Formula  Space group  Case  Theory  Remark  Result
TaW2N3  P63mc  -  DFT-PBEsol  -  lowest optical phonon frequency at Γ (imaginary shown as negative) 20.89 cm⁻¹
SmAg2Si2  I4/mmm  -  DFT-r2SCAN  -  Tc for a Coulomb pseudopotential of 0.10 with 4f moments neglected 0.00 K; Tc for a Coulomb pseudopotential of 0.16 with 4f moments neglected 0.00 K
Sn$_{4}$SrSe$_{8}$  R$\bar{3}$m, #166  -  r²SCAN+rVV10  -  elastic constant C$_{11}$ 67.4 GPa; elastic constant C$_{12}$ 29.0 GPa; elastic constant C$_{13}$ 10.4 GPa; elastic constant C$_{33}$ 32.7 GPa; elastic constant C$_{44}$ 13.6 GPa; elastic constant C$_{14}$ -4.9 GPa
Zn$_{4}$CdS$_{4}$Te  R3m, #160  -  DFT-HSE06  -  mean atomic volume 23 A^3/atom
IrCuCa$_{2}$O$_{6}$  P$\bar{1}$, #2  -  r²SCAN+U  -  abs(m$_{spin}$) on Cu (SOC) 0.65 μ_B; abs(m$_{spin}$) on Ir (SOC) 1.02 μ_B
Ta$_{10}$As$_{3}$Se$_{2}$  Cmme, #67  -  r²SCAN+rVV10  -  shear modulus G 80 GPa; Young's modulus E 188 GPa
C$_{9}$H$_{8}$N$_{3}$O$_{5}$SV  P2$_{1}$/m, #11  -  r²SCAN+rVV10  -  2p orbital population per N atom (occupied states) 3.3; occupied N 2p band center relative to the valence band maximum -5.36 eV; 1s orbital population per H atom (occupied states) 0.5; occupied H 1s band center relative to the valence band maximum -6.86 eV; 3p orbital population per S atom (occupied states) 3.7; occupied S 3p band center relative to the valence band maximum -4.25 eV
CrVB$_{4}$  P6/mmm, #191  -  DFT-r2SCAN  -  ⟨μ$_{spin}$(Cr)⟩ including induced moments 2.43 μ_B
Zn$_{4}$AuCa$_{5}$  P4/mmm, #123  -  DFT-r2SCAN  -  mean Bader effective charge Q$_{B}$ of Ca 1.31 e; mean Bader effective charge Q$_{B}$ of Au -1.53 e; mean Bader effective charge Q$_{B}$ of Zn -1.26 e
CdMg$_{3}$Te$_{4}$  P$\bar{4}$3m, #215  V$_\text{Mg}$  r²SCAN+rVV10 with HSE06 band edges  further charges may be stable  E$_{ZPL}$ (electron capture, initial charge -1) 1.41 eV; reorganisation energy λ for electron capture by a centre of charge -1 0.46 eV; mean phonon energy of the q → q − 1 electron-capture transition with q = -1 20 meV; S (Huang–Rhys, lower bound) for e⁻ capture at q = -1 23.1; classical electron capture barrier for charge state -1 0.49 eV; emission peak energy for radiative electron capture in charge state -1 0.95 eV
K2Mg3F8  C2/m  -  DFT-HSE06  -  calculated band gap 8.7 eV
Sr2CaWO6  P21/c  -  r²SCAN shifted to the HSE06 gap  -  refractive index n (λ → ∞) 2.00; high-frequency relative permittivity 4.01; index of refraction n for 589 nm light 2.05; zero-frequency electronic birefringence Δn(0) 0.011; optical birefringence at 589 nm 0.013; Abbe number (ν$_{d}$) 28
monoclinic ZrO2  P21/c  Mg on Zr's site next to Nb on Zr's site  DFT-HSE06  the host may rearrange around Mg_Zr–Nb_Zr(+1)  total magnetic moment in charge state +1 0 μ_B
SbS$_{2}$  C2/m, #12  p-type conduction  r²SCAN + SOC  -  S (300 K, doping 1e+18 cm⁻³) 498 μV K⁻¹; S (300 K, doping 1e+19 cm⁻³) 304 μV K⁻¹; S (300 K, doping 1e+20 cm⁻³) 136 μV K⁻¹; S (300 K, doping 1e+21 cm⁻³) 60 μV K⁻¹
SnLa$_{2}$Se  Cmcm, #63  -  r²SCAN+rVV10  -  mean Bader basin volume V$_{Bader}$ of La 25.1 Å³; mean Bader basin volume V$_{Bader}$ of Sn 35.7 Å³; mean Bader basin volume V$_{Bader}$ of Se 34.9 Å³
LuHCl  R$\bar{3}$m, #166  -  r²SCAN+rVV10  -  elastic constant C$_{11}$ 114 GPa; elastic constant C$_{12}$ 46.9 GPa; elastic constant C$_{13}$ 12.3 GPa; elastic constant C$_{33}$ 44.8 GPa; elastic constant C$_{14}$ 5.9 GPa
Pd9Sn2Bi  P4/mmm  Al substituting for Sn, 1 in 4  DFT-PBEsol  doubtful: the average over energy may be far from the value at the Fermi level itself, and can even change the other way  near-Fermi-level density of states (DOS, window half-width ≈ 0.4 eV) 0.311 states/eV per atom
SmNaS$_{2}$  R$\bar{3}$m, #166  -  r²SCAN shifted to the HSE06 gap  -  refractive index n (λ → ∞) 2.23; high-frequency relative permittivity 4.96; index of refraction n for 589 nm light 2.34; zero-frequency electronic birefringence Δn(0) 0.119; optical birefringence at 589 nm 0.147; Abbe number (ν$_{d}$) 14
CoP$_{2}$O$_{6}$ (cobalt(II) metaphosphate)  C2/c, #15  at a temperature of 300 K  r²SCAN+U  -  median v$_{g}$ (heat carriers) 2.8 km/s
Ta$_{3}$CrCa$_{3}$N$_{8}$  R$\bar{3}$m, #166  -  DFT-r2SCAN  -  net magnetization 0.0 μB/atom
MnRb$_{3}$H$_{6}$  Fm$\bar{3}$m, #225  -  DFT-r2SCAN  -  cohesive energy 2.14 eV atom⁻¹; ρ$_{calc}$ 3.21 g/cm^3
Au$_{2}$SrGeSe$_{4}$  I222, #23  -  r²SCAN+rVV10  without LO-TO splitting  maximum zone-center phonon frequency (no LO-TO splitting) 271 cm⁻¹
CuCoTi$_{6}$  I4/mmm, #139  -  DFT-r2SCAN  metallic, and in good metals electrons carry most of the heat  K/μ 2.17; v$_{l}$ 6.13 km/s; v$_{t}$ 3.28 km/s; mean sound velocity v$_{m}$ 3.66 km/s; Θ$_{D}$ 437 K; minimum lattice thermal conductivity 1.1 W/(m·K)
magnesium aluminum oxide spinel (110) surface  -  top layer half a plane of Al, then O, from the bulk band edges  DFT-HSE06  -  surface ionization energy 8.0 eV